Computed values

La₂Pd₆Si [P-3m1, No. 164] / r2SCAN / conventional cell volume (9 atoms): 168.4 Å³ / volume per atom: 18.71 Å³
K₂AgF₅ [P4/mmm, No. 123] / r2SCAN / conventional cell volume (8 atoms): 143.8 Å³ / volume per atom: 17.98 Å³
TiNb₂Ge [Cmcm, No. 63] / r2SCAN / conventional cell volume (16 atoms): 266.9 Å³
TiAl₂ [Cmmm, No. 65] / PBEsol / conventional cell volume (Z = 4): 187.0 Å³
La₄Pd₂Zn₂BC [I4/mmm, No. 139] / AM05 / conventional cell volume: 448.9 Å³ / number of atoms in the cell: 20
Sn3Si3C4Ge2 [Pmm2] / PBEsol / conventional cell volume: 193.7 Å³ / number of atoms in the cell: 12
Ti₄S₂Te₃Se₃ [Pm, No. 6] / rVV10 / conventional cell volume: 290.6 Å³ / number of formula units Z: 1 / volume per atom: 24.22 Å³
TaIr₅Al₄ [P4/mmm, No. 123] / LDA / conventional cell volume (10 atoms): 135.2 Å³